{"compound": "SrAuAs", "space_group": "P63/mmc", "method": "r2SCAN", "lightness in the CIE L*a*b* color space": 74, "CIELAB a*": -5, "b*": 2, "C*_ab": 5}
{"compound": "Ca2SiN2", "space_group": "Cmce", "method": "r2SCAN", "average Bader volume of Ca [Å³]": 12.4, "average Bader volume of Si [Å³]": 14.0, "average Bader volume of N [Å³]": 18.4}
{"compound": "Li6SrBi2Te", "space_group": "#160", "system": "temperature: 300", "method": "Boltzmann equation in r2SCAN+rVV10", "remark": "relaxed again to a volume 10% larger than its try's", "κ_l,avg (300 K, phonon BTE, r2SCAN) [W/m·K]": 1.61, "lowest directional κ_L at 300 K (r2SCAN, phonon BTE) [W/m·K]": 1.26, "anisotropy factor κ_lat(max)/κ_lat(min) at T = 300 K from the BTE with the r2SCAN meta-GGA": 1.42, "⟨Γ/ω⟩ (phonon BTE, r2SCAN, 300 K) [%]": 5.28, "fractional contribution of intermode tunnelling to κ_ph at T = 300 K from the phonon Boltzmann equation in r2SCAN [%]": 12.42}
{"compound": "wurtzite-stannite Ag2HgGeS4", "method": "HSE06", "ΔE_f [eV atom⁻¹]": -0.31}
{"compound": "Sr2Pt3Au4", "space_group": "Fmmm", "method": "r2SCAN", "interband contribution to ε_2 at 0.5 eV": 21, "interband contribution to ε_2 at 0.75 eV": 40, "interband contribution to ε_2 at 1 eV": 34, "interband contribution to ε_2 at 1.25 eV": 31, "interband contribution to ε_2 at 1.5 eV": 24, "interband contribution to ε_2 at 2 eV": 21}
{"compound": "LaOsGe3(100) surface", "space_group": "#107", "system": "film thickness 8.8 Å", "method": "PBEsol", "surface energy σ [J m⁻²]": 1.30}
{"compound": "film of LaN(100) on PtGeSe(010)", "method": "r2SCAN+rVV10", "work per unit area to separate the interface into two free surfaces [J m⁻²]": 0.84, "shortest film–substrate distance [Å]": 3.14, "interface dipole potential [eV]": -2.15}
{"compound": "Li2CrV(P2O7)2", "space_group": "#1", "method": "r2SCAN+U", "mean atomic volume [Å³/atom]": 11.6}
{"compound": "KCr2Cl6", "space_group": "#162", "method": "r2SCAN+U+rVV10", "Cr quadrupolar coupling magnitude [MHz]": 19.4, "Cr NQR frequency ν_NQR (highest line) [MHz]": 9.70, "EFG tensor eigenvalue V_zz for Cl [×10²¹ V/m²]": 11.7, "EFG asymmetry parameter η at the Cl site": 0.63, "Cl quadrupolar coupling magnitude [MHz]": 23.0, "Cl NQR frequency ν_NQR (highest line) [MHz]": 12.3}
{"compound": "Ti4GaGeN2", "space_group": "P-6m2", "method": "PBEsol", "min. optical phonon freq. at Γ (imag. as negative) [1/cm]": 95.97, "phonon-limited basal-plane resistivity at 300 K [uOhm cm]": 17.73, "e-ph resistivity at 300 K (I ∥ c) [uOhm cm]": 40.84, "electron-phonon coupling constant λ": 0.307, "mean free path of electrons at 300 K [nm]": 6.914}
{"compound": "CuAlxIn1−xS2 (x = 0.75)", "space_group": "#122", "system": "random-alloy phase", "method": "r2SCAN", "ΔE_f [eV atom⁻¹]": -0.88}
{"compound": "L21 Ru2TiSi", "method": "optB88-vdW", "mean atomic volume [Å³/atom]": 13.5}